First-principles data

- Pb2Rh in I4/mcm, tetragonal: r2SCAN meta-GGA interband ε2 (0.5 eV) 96, interband ε2 (0.75 eV) 68, interband ε2 (1 eV) 50, interband ε2 (1.25 eV) 44, interband ε2 (1.5 eV) 29, interband ε2 (2 eV) 21
- vanadium(II) sulfide in P-6m2, hexagonal: r2SCAN meta-GGA states at the Fermi level per eV per atom of its element (V 3d) 1.29, states at the Fermi level per eV per atom of its element (S 3p) 0.080
- GaLiCs2F6 in P-3m1, trigonal: r²SCAN shifted to the HSE06 gap refractive index at long wavelengths 1.48, electronic permittivity 2.18, refractive index at 589 nm 1.48, birefringence at long wavelengths 0.002, birefringence at 589 nm 0.002, Abbe number 95
- ordered VSnS3.5Se0.5 in P3m1, trigonal: r²SCAN+rVV10 density 4.256 g/cm³, mean distance to the nearest neighbour 2.480 Å, lattice constant a 3.509 Å, lattice constant c 23.52 Å, mean distance from the V site to its 6 nearest neighbours 2.444 Å
- BiSrAsO6 in P312, trigonal, biaxial ε∥ = -2.4%, (0001) plane: HSE06 hybrid DFT calculated band gap 3.87 eV
- NaCl-type indium(II) telluride, +2.4% equibiaxial strain in (111), other strain components zero: r2SCAN meta-GGA lowest optical phonon at the zone centre (negative if imaginary) 64.98 cm⁻¹
- In3TaSe4 in I-43m: DD-r²SCANH with spin-orbit coupling excess of the least direct gap over the band gap by DD-r2SCANH 0.00 eV
- Sn6Ru4Y in I-42m, tetragonal: r2SCAN meta-GGA rms displacement along one axis at 0 K (Y) 0.048 Å, rms displacement along one axis at 0 K (Ru) 0.034 Å, rms displacement along one axis at 0 K (Sn) 0.036 Å
- C15 Rh2Lu in Fd-3m, cubic: r2SCAN meta-GGA plasma energy 3.9 eV, root mean square Fermi speed 0.44 ×10⁶ m/s, coupling weighted logarithmic mean phonon energy 13 meV, coupling weighted root mean square phonon energy 16 meV, lambda times mean square phonon energy 82 meV², phonon energy below which half of lambda lies 14 meV
- Ni12Mn3W in P4/mmm, tetragonal: r2SCAN meta-GGA (remark: the magnetic order is undecided) largest atomic moment 3.65 μB, magnetisation 0.00 T, size of the spin polarisation at Fermi level 0.00 %, lead of parallel spins over the best other order -2 meV per magnetic atom
- NiPtSi2 in Pmn21, (001) surface, no spin: r2SCAN meta-GGA surface energy 1.57 J/m2
- Cu2GaBS4 in I-4: r2SCAN meta-GGA mean phonon frequency (Cu) 124 cm-1, mean phonon frequency (Ga) 184 cm-1, mean phonon frequency (B) 557 cm-1, mean phonon frequency (S) 307 cm-1
- In2SrSbAs in P-3m1, trigonal: HSE06+D3 formation energy -0.63 eV/atom
- V3O7 in C2/c, (100) surface, ending in O over O and VO, from the bulk band edges: r²SCAN+U surface ionization energy 6.57 eV
- K2PtS2 in Cmc21: PET-OMat-S (machine-learned potential) lowest optical phonon at the zone centre (negative if imaginary) 17.92 cm⁻¹
- Hf11Sc3C13 in R3m, rhombohedral: r2SCAN meta-GGA density 10.57 g/cm³, energy above competing phases 14 meV/atom, cohesive energy 7.69 eV/atom, states at Fermi level 0.17 per eV per atom
- Hf4MnFe3 in P4/mmm: r2SCAN meta-GGA shear modulus 73.5 GPa, Young's modulus 184 GPa, Poisson ratio 0.25, density 12.3 g/cm³, hydrostatic bulk modulus 124 GPa, universal anisotropy index 0.11
- TaRhAu2 in I-4m2: r2SCAN meta-GGA states at the Fermi level per eV per atom of its element (Ta 5d) 1.28, states at the Fermi level per eV per atom of its element (Rh 4d) 0.36, states at the Fermi level per eV per atom of its element (Au 5d) 0.11
- Zn5PdLa2 in Cmcm, orthorhombic: r2SCAN meta-GGA field gradient Vzz (Pd) 14.1 ×10²¹ V/m², field gradient's asymmetry (Pd) 0.23, quadrupole coupling size (Pd) 225 MHz, highest NQR line (Pd) 66.7 MHz
- Ta2LaSrO3N3 in P1, triclinic: r2SCAN meta-GGA (remark: signs depend on the cell's orientation) piezoelectric strain coefficient (d21) 7.7 pC/N, piezoelectric strain coefficient (d22) 10.6 pC/N, piezoelectric strain coefficient (d23) -16.2 pC/N, piezoelectric strain coefficient (d24) 14.1 pC/N, piezoelectric strain coefficient (d25) 2.6 pC/N, piezoelectric strain coefficient (d26) 21.2 pC/N
- SnZrHf2Se8 in P3m1, trigonal, [11-20], [0001] shear strain component = +1.2%: rVV10 energy relative to the unstrained cell 0.113 meV/atom, shear stress 0.116 GPa
- Cr4Ta2Si5 in Ibam, orthorhombic: r2SCAN meta-GGA bulk modulus 175 GPa
- ThOHF in R-3m, rhombohedral: r²SCAN+D4 (remark: without LO-TO splitting) highest zone-center phonon 1427 cm-1
- BaAu2Al in P63/mmc: r2SCAN meta-GGA wavelength (dip in reflectance) 400 nm, reflectance (dip in reflectance) 24 %